| formula | symmetry | system | method | remark | result |
|---|---|---|---|---|---|
| rhombohedral LaMg2AgAu4 | R-3m | - | r2SCAN | - | L* 86; color coordinate a* -1; CIE b* 6; chroma (C*_ab) 6 |
| Fm-3m Cs2SnCl6(111)/Pnma SrV2O6(100) heterointerface | - | - | r2SCAN+rVV10 with HSE06 band edges | - | valence band lineup (Cs2SnCl6 measured from SrV2O6) 2.42 eV; conduction band lineup (Cs2SnCl6 measured from SrV2O6) 2.13 eV |
| orthorhombic WNi5Ir6 | Immm | - | r2SCAN | - | density of states at the Fermi level 0.86 per eV per atom |
| cubic BaSr3O4 | Pm-3m | - | PBE0 | - | calculated minimum direct energy gap 4.65 eV; crystal density 5.29 g/cm³; decomposition energy ΔE_d (compound minus competing phases) 40 meV/atom |
| trigonal W4S2Se5Te | P3m1 | - | PBE0@PBE | - | calculated direct gap E_g,dir 1.527 eV |
| LuZnPO | R-3m | at 300 K | r2SCAN | - | median heat-carrier MFP 44 nm; median group speed of heat-conducting phonon modes 2.4 km/s; median τ_ph (heat carriers) 18 ps |
| trigonal BaTa2O6 | P-31m | biaxially strained by +0.8% in the (0001) plane | PBEsol | - | wavenumber of the lowest-lying optical phonon at the Brillouin zone centre (negative if imaginary) 29.21 cm-1; average lattice thermal conductivity at 300 K 3.277 W/m·K; κ_ph(300 K) perpendicular to the c axis 4.029 W/m·K; lattice thermal conductivity κ_L along c at 300 K 1.774 W/m·K; mean phonon thermal conductivity κ_ph at 300 K, excluding phonon-isotope scattering 3.281 W/m·K |
| orthorhombic TiZr | Pmma | - | WC | doubtful | mean carrier speed at the Fermi energy 2.501 10⁵ m/s |
| cubic TaPtAl | F-43m | - | r2SCAN | - | bulk modulus K 190 GPa |
| cubic Ag3AsSe4 | P-43m | Ag_Se⁰, 32-atom host supercell, chemical potentials taken from the elemental phases | r2SCAN | - | defect formation energy 0.99 eV |
| Cr(110)/orthorhombic perovskite-structured CaTiO3(100) interface | - | - | r2SCAN+rVV10 | - | equilibrium interface separation d_eq 1.48 Å |
| sulvanite Cu3VS4 | P-43m | Mg_Cu, optimal growth conditions for forming the defect | r2SCAN with HSE06 band edges | - | E_f(q = +1, E_F = E_VBM) 0.53 eV; E_f(q = 0, E_F = E_VBM) 1.58 eV; E_f(q = -1, E_F = E_VBM) 3.23 eV |
| monoclinic NaOs(PO4)2 | C2/m | - | r2SCAN | - | calculated minimum direct energy gap 1.08 eV; calculated band gap with SOC 1.01 eV |
| Ag3Pd3IrO8 | C2/m | - | r2SCAN | - | mean net atomic charge of Ag from Bader analysis 0.68 e; mean net atomic charge of Pd from Bader analysis 1.11 e; mean net atomic charge of Ir from Bader analysis 1.93 e; mean net atomic charge of O from Bader analysis -0.91 e |
| tetragonal NaCuPS4 | I4/mcm | - | r2SCAN | - | in-plane (ab) hole effective mass 1.5 m0; hole effective mass along the c axis 0.39 m0 |
| trigonal BaNiBiO6 | P312 | - | r2SCAN+rVV10 | - | DOS within ~0.2 eV of E_F 0.830 states/eV per atom; spin polarization ratio near the Fermi energy -97.00 %; maximum atom-resolved spin moment 0.156 μB |